Simulation summary

r²SCAN predicts that monoclinic InMg$_5$Sc$_4$ [C2/m] has a hull distance of 16 meV atom⁻¹, an E$_{coh}$ of 2.86 eV per atom, a DOS at the Fermi level of 0.67 per eV per atom, a bare linear specific-heat coefficient γ$_b$ of 15.9 mJ/(mol K²) and a density of 3.04 g/cm^3.

r²SCAN predicts that Au₂MgSrLi [I4̄m2] has a hull distance of 0.0 meV atom⁻¹, an E$_{coh}$ of 3.03 eV per atom, a DOS at the Fermi level of 0.41 per eV per atom, a bare linear specific-heat coefficient γ$_b$ of 4.90 mJ/(mol K²), a density of 7.52 g/cm^3 and a formation energy E$_f$ calculated with spin–orbit coupling (SOC) of -0.654 eV per atom.

r²SCAN predicts that monoclinic Cr$_2$Li$_3$S$_6$Zr [C2/m] has a hull distance of 41 meV atom⁻¹, an E$_{coh}$ of 4.34 eV per atom, a DOS at the Fermi level of 0.42 per eV per atom, a bare linear specific-heat coefficient γ$_b$ of 12.0 mJ/(mol K²) and a density of 3.35 g/cm^3.

r²SCAN gives Ca2Rh3AlSi4 [P-4m2] a hull distance of 92 meV atom⁻¹, an E$_{coh}$ of 5.07 eV per atom, a DOS at the Fermi level of 0.50 per eV per atom, a bare linear specific-heat coefficient γ$_b$ of 11.9 mJ/(mol K²) and a density of 5.18 g/cm^3.

r²SCAN predicts that monoclinic As$_3$Na$_3$Pd [C2/m] has a hull distance of 43 meV atom⁻¹, an E$_{coh}$ of 2.78 eV per atom, a DOS at the Fermi level of 0.30 per eV per atom, a bare linear specific-heat coefficient γ$_b$ of 4.97 mJ/(mol K²) and a density of 4.50 g/cm^3.

r²SCAN gives Sr5GeSi2 [I4/mcm] a hull distance of 1 meV atom⁻¹, an E$_{coh}$ of 3.33 eV per atom, a DOS at the Fermi level of 0.28 per eV per atom, a bare linear specific-heat coefficient γ$_b$ of 5.28 mJ/(mol K²) and a density of 3.62 g/cm^3.

r²SCAN predicts that tetragonal GeNbTi$_2$ [P4/mmm] has a hull distance of 60 meV atom⁻¹, an E$_{coh}$ of 5.36 eV per atom, a DOS at the Fermi level of 0.62 per eV per atom, a bare linear specific-heat coefficient γ$_b$ of 5.80 mJ/(mol K²) and a density of 6.74 g/cm^3.

r²SCAN predicts that Li2Tl2IrO6 [C2/m] has a hull distance of 66 meV atom⁻¹, an E$_{coh}$ of 4.02 eV per atom, a DOS at the Fermi level of 0.24 per eV per atom, a bare linear specific-heat coefficient γ$_b$ of 6.3 mJ/(mol K²), a density of 8.26 g/cm^3 and a formation energy E$_f$ calculated with spin–orbit coupling (SOC) of -1.149 eV per atom.

r²SCAN predicts that monoclinic BCoW [P2$_1$/m] has a hull distance of 44 meV atom⁻¹, an E$_{coh}$ of 6.62 eV per atom, a DOS at the Fermi level of 0.46 per eV per atom, a bare linear specific-heat coefficient γ$_b$ of 3.21 mJ/(mol K²), a density of 13.87 g/cm^3 and a formation energy E$_f$ calculated with spin–orbit coupling (SOC) of -0.314 eV per atom. Experimentally, BCoW (Pnma) has a density of 13.69 g/cm³.

r²SCAN predicts that trigonal HoK$_3$O$_9$Os$_2$ [P$\bar{3}$m1] has a hull distance of 0.0 meV atom⁻¹, a DOS at the Fermi level of 0.27 per eV per atom, a bare linear specific-heat coefficient γ$_b$ of 9.4 mJ/(mol K²), a density of 6.89 g/cm^3, a total magnetic moment μ$_{tot}$ excluding 4f electrons of 0.00 μB per formula unit and a formation energy E$_f$ calculated with spin–orbit coupling (SOC) of -1.925 eV per atom.

r²SCAN gives orthorhombic Ag$_5$Sr$_2$Zn$_5$ [Pmmm] a hull distance of 17 meV atom⁻¹, an E$_{coh}$ of 2.32 eV per atom, a DOS at the Fermi level of 0.39 per eV per atom, a bare linear specific-heat coefficient γ$_b$ of 10.9 mJ/(mol K²) and a density of 7.24 g/cm^3.

r2SCAN+rVV10 gives tetragonal Ag$_2$CuSbSe$_4$ [I$\bar{4}$2m] a hull distance of 58 meV atom⁻¹, an E$_{coh}$ of 3.14 eV per atom, a DOS at the Fermi level of 0.12 per eV per atom, a bare linear specific-heat coefficient γ$_b$ of 2.32 mJ/(mol K²), a density of 5.88 g/cm^3 and a formation energy E$_f$ calculated with spin–orbit coupling (SOC) of -0.130 eV per atom.

r²SCAN predicts that LaYGa4 [P6/mmm] has a hull distance of 3 meV atom⁻¹, an E$_{coh}$ of 4.03 eV per atom, a DOS at the Fermi level of 0.41 per eV per atom, a bare linear specific-heat coefficient γ$_b$ of 5.76 mJ/(mol K²) and a density of 6.28 g/cm^3.

r²SCAN gives rhombohedral Ge$_3$Pt$_2$Rh [R$\bar{3}$c] a hull distance of 77 meV atom⁻¹, an E$_{coh}$ of 5.20 eV per atom, a DOS at the Fermi level of 0.40 per eV per atom, a bare linear specific-heat coefficient γ$_b$ of 5.70 mJ/(mol K²), a density of 11.8 g/cm^3 and a formation energy E$_f$ calculated with spin–orbit coupling (SOC) of -0.443 eV per atom.

r²SCAN predicts that orthorhombic InSc$_6$Si$_2$ [Immm] has a hull distance of 40 meV atom⁻¹, an E$_{coh}$ of 4.60 eV per atom, a DOS at the Fermi level of 0.68 per eV per atom, a bare linear specific-heat coefficient γ$_b$ of 14.49 mJ/(mol K²) and a density of 3.81 g/cm^3.

r²SCAN gives orthorhombic Au$_4$GaInSn$_2$ [Imma] a hull distance of 79 meV atom⁻¹, an E$_{coh}$ of 3.30 eV per atom, a DOS at the Fermi level of 0.43 per eV per atom, a bare linear specific-heat coefficient γ$_b$ of 8.08 mJ/(mol K²), a density of 11.4 g/cm^3 and a formation energy E$_f$ calculated with spin–orbit coupling (SOC) of -0.114 eV per atom.

r²SCAN gives tetragonal La$_2$Rh$_3$Sn$_4$Zn [P$\bar{4}$m2] a hull distance of 45 meV atom⁻¹, an E$_{coh}$ of 4.60 eV per atom, a DOS at the Fermi level of 0.58 per eV per atom, a bare linear specific-heat coefficient γ$_b$ of 13.7 mJ/(mol K²), a density of 8.43 g/cm^3 and a formation energy E$_f$ calculated with spin–orbit coupling (SOC) of -0.729 eV per atom.

r²SCAN gives cubic Cr$_3$Rh [Pm$\bar{3}$n] a hull distance of 142 meV atom⁻¹, an E$_{coh}$ of 3.91 eV per atom, a DOS at the Fermi level of 1.04 per eV per atom, a bare linear specific-heat coefficient γ$_b$ of 9.84 mJ/(mol K²) and a density of 8.04 g/cm^3. When Cr3Rh (Pm-3n) is measured, the Sommerfeld coefficient is 34.6 mJ/(mol K²) (β A15).

r²SCAN predicts that orthorhombic AgMg$_5$Pt$_6$ [Immm] has a hull distance of 15 meV atom⁻¹, an E$_{coh}$ of 4.57 eV per atom, a DOS at the Fermi level of 0.26 per eV per atom, a bare linear specific-heat coefficient γ$_b$ of 7.3 mJ/(mol K²), a density of 12.44 g/cm^3 and a formation energy E$_f$ calculated with spin–orbit coupling (SOC) of -0.735 eV per atom.

r²SCAN gives CaCrOTe2 [C2/m] a hull distance of 204 meV atom⁻¹, an E$_{coh}$ of 4.05 eV per atom, a DOS at the Fermi level of 0.34 per eV per atom, a bare linear specific-heat coefficient γ$_b$ of 3.95 mJ/(mol K²), a density of 5.56 g/cm^3 and a formation energy E$_f$ calculated with spin–orbit coupling (SOC) of -1.457 eV per atom.

r2SCAN+rVV10 predicts that rhombohedral CF$_3$Sc$_3$ [R$\bar{3}$] has a hull distance of 40 meV atom⁻¹, an E$_{coh}$ of 6.01 eV per atom, a DOS at the Fermi level of 0.48 per eV per atom, a bare linear specific-heat coefficient γ$_b$ of 7.98 mJ/(mol K²) and a density of 3.71 g/cm^3.

r²SCAN gives rhombohedral Al$_9$Ir$_8$Ti$_{13}$ [R3m] a hull distance of 0.0 meV atom⁻¹, an E$_{coh}$ of 5.93 eV per atom, a DOS at the Fermi level of 0.05 per eV per atom, a bare linear specific-heat coefficient γ$_b$ of 3.6 mJ/(mol K²), a density of 8.58 g/cm^3 and a formation energy E$_f$ calculated with spin–orbit coupling (SOC) of -0.919 eV per atom.

r2SCAN+rVV10 predicts that monoclinic Cs$_2$S$_4$ThY [P2/m] has a hull distance of 32 meV atom⁻¹, an E$_{coh}$ of 5.12 eV per atom, a DOS at the Fermi level of 0.43 per eV per atom, a bare linear specific-heat coefficient γ$_b$ of 8.08 mJ/(mol K²), a density of 5.06 g/cm^3 and a formation energy E$_f$ calculated with spin–orbit coupling (SOC) of -2.051 eV per atom.

r²SCAN gives orthorhombic Ge$_2$RhRuY$_2$ [Pmc2$_1$] a hull distance of 11 meV atom⁻¹, an E$_{coh}$ of 5.54 eV per atom, a DOS at the Fermi level of 0.47 per eV per atom, a bare linear specific-heat coefficient γ$_b$ of 6.66 mJ/(mol K²) and a density of 7.81 g/cm^3.